Calculated properties

[r2SCAN+rVV10] Cl8 H2 Rb1 Ta1 [P-1, No. 2]: density of states effective mass for electrons = 5.7 mₑ, effective DOS N_c (T = 300 K) = 3.4e+20 cm⁻³, ΔE to next CB = 0.04 eV, m_h* = 5.2 mₑ, hole DOS mass m_dh = 9.1 mₑ, valence band effective density of states N_v at 300 K = 6.9e+20 cm⁻³
[r²SCAN] C2 La1 O6 Rb1 [C2/c, No. 15]: density of states effective mass for electrons = 2.9 mₑ, effective DOS N_c (T = 300 K) = 1.3e+20 cm⁻³, ΔE to next CB = 0.13 eV, m_h* = 6.4 mₑ, hole DOS mass m_dh = 6.8 mₑ, valence band effective density of states N_v at 300 K = 4.5e+20 cm⁻³
[r2SCAN+rVV10] potassium silver plutonium sulfide (K2AgPu2S6) [C2/m, No. 12]: density of states effective mass for electrons = 3.3 mₑ, effective DOS N_c (T = 300 K) = 1.5e+20 cm⁻³, splitting between the lowest CB and the next like-spin CB = 0.35 eV, absolute energy difference between the majority- and minority-spin conduction band edges = 1.79 eV, m_h* = 1.1 mₑ, hole DOS mass m_dh = 3.8 mₑ
[r2SCAN+rVV10] Sr3SbBr3 [Pm-3m]: density of states effective mass for electrons = 1.2 mₑ, effective DOS N_c (T = 300 K) = 3.2e+19 cm⁻³, ΔE to next CB = 0.00 eV, m_h* = 0.48 mₑ, hole DOS mass m_dh = 1.0 mₑ, valence band effective density of states N_v at 300 K = 2.5e+19 cm⁻³
[r2SCAN+rVV10] Gd2 Ge1 I2 [P-3m1, No. 164]: density of states effective mass for electrons = 1.2 mₑ, effective DOS N_c (T = 300 K) = 3.2e+19 cm⁻³, splitting between the lowest CB and the next like-spin CB = 0.00 eV, m_h* = 1.3 mₑ, hole DOS mass m_dh = 2.0 mₑ, valence band effective density of states N_v at 300 K = 7.3e+19 cm⁻³
[r2SCAN+U] calcium lanthanum cobalt oxide (CaLa2CoO6) [P2_1/c, No. 14]: density of states effective mass for electrons = 16 mₑ, effective DOS N_c (T = 300 K) = 1.5e+21 cm⁻³, splitting between the lowest CB and the next like-spin CB = 0.00 eV, absolute energy difference between the majority- and minority-spin conduction band edges = 0.00 eV, m_h* = 4.9 mₑ, hole DOS mass m_dh = 3.2 mₑ
[r2SCAN+U] Li4 Mn3 O16 P4 Sb1 [P1, No. 1]: density of states effective mass for electrons = 5.2 mₑ, effective DOS N_c (T = 300 K) = 3e+20 cm⁻³, splitting between the lowest CB and the next like-spin CB = 1.52 eV, absolute energy difference between the majority- and minority-spin conduction band edges = 1.20 eV, m_h* = 7.9 mₑ, hole DOS mass m_dh = 4.0 mₑ
[r2SCAN+rVV10] C18H10N2S2 [Pmn2_1, No. 31]: density of states effective mass for electrons = 7.3 mₑ, effective DOS N_c (T = 300 K) = 5e+20 cm⁻³, ΔE to next CB = 0.00 eV, m_h* = 19 mₑ, hole DOS mass m_dh = 12 mₑ, valence band effective density of states N_v at 300 K = 1.1e+21 cm⁻³
[r2SCAN+rVV10] C9H18Cu2N7 [P-1, No. 2]: density of states effective mass for electrons = 13 mₑ, effective DOS N_c (T = 300 K) = 1.2e+21 cm⁻³, splitting between the lowest CB and the next like-spin CB = 0.00 eV, absolute energy difference between the majority- and minority-spin conduction band edges = 1.90 eV, m_h* = 14 mₑ, hole DOS mass m_dh = 5.5 mₑ
[r2SCAN+U] Mn1 O6 Sb1 Zn2 [P2_1/m, No. 11]: density of states effective mass for electrons = 3.2 mₑ, effective DOS N_c (T = 300 K) = 1.4e+20 cm⁻³, splitting between the lowest CB and the next like-spin CB = 1.32 eV, m_h* = 4.6 mₑ, hole DOS mass m_dh = 5.1 mₑ, valence band effective density of states N_v at 300 K = 2.9e+20 cm⁻³
[r2SCAN+rVV10] francium gallium sulfide (FrGaS2) [C2/c, No. 15]: density of states effective mass for electrons = 0.31 mₑ, effective DOS N_c (T = 300 K) = 4.4e+18 cm⁻³, ΔE to next CB = 0.41 eV, m_h* = 3.0 mₑ, hole DOS mass m_dh = 5.2 mₑ, valence band effective density of states N_v at 300 K = 2.9e+20 cm⁻³
[r2SCAN+U+rVV10] F1 I6 Na4 Ni1 [Cm, No. 8]: density of states effective mass for electrons = 8.2 mₑ, effective DOS N_c (T = 300 K) = 5.9e+20 cm⁻³, splitting between the lowest CB and the next like-spin CB = 0.11 eV, m_h* = 8.3 mₑ, hole DOS mass m_dh = 6.5 mₑ, valence band effective density of states N_v at 300 K = 4.2e+20 cm⁻³